{"compound": "Ga4PSb3", "space_group": "P-43m", "method": "LDA", "unit-cell volume [Å³]": 206.7, "number of formula units Z": 1, "volume per atom [Å³]": 25.83}
{"compound": "strontium iron niobate", "space_group": "P4/mmm", "method": "PBEsol", "unit cell volume (10 atoms) [Å³]": 122.1}
{"compound": "BaNb2Co2As4", "space_group": "Pmna", "method": "r2SCAN", "unit cell volume (Z = 2) [Å³]": 402.7, "volume per atom [Å³]": 22.37}
{"compound": "ordered Cu2ZnSiSe2.5S1.5", "space_group": "P1", "method": "SG4", "volume of the unit cell (16 atoms) [Å³]": 311.1}
{"compound": "TiGaSb", "space_group": "Fdd2", "method": "PBEsol", "volume of the unit cell [Å³]": 430.6, "number of atoms in the cell": 24}
{"compound": "Sr2TaNb4O9", "space_group": "P4/mmm", "method": "r2SCAN", "cell volume V [Å³]": 207.4, "number of atoms in the cell": 16, "volume per atom [Å³]": 12.96}
{"compound": "ScCoSiC", "space_group": "Pmc21", "method": "HSE06", "cell volume [Å³]": 323.3, "number of atoms in the cell": 24}
{"compound": "Ba3SrAs2N", "space_group": "Immm", "method": "r2SCAN+rVV10", "conventional cell volume (14 atoms) [Å³]": 435.8}
{"compound": "delta-AgV2O5", "method": "r2SCAN+U", "volume of the conventional unit cell [Å³]": 377.9, "number of atoms in the cell": 32, "volume per atom [Å³]": 11.81}
{"compound": "LaRhIn2", "space_group": "Cmcm", "method": "r2SCAN", "unit cell volume [Å³]": 371.7, "number of formula units Z": 4}
{"compound": "BaZn2O3", "space_group": "Cmc21", "method": "r2SCANh", "unit cell volume (24 atoms) [Å³]": 355.7, "volume per atom [Å³]": 14.82}
{"compound": "iridium", "method": "r2SCAN", "conventional cell volume (4 atoms) [Å³]": 57.22, "volume per atom [Å³]": 14.31}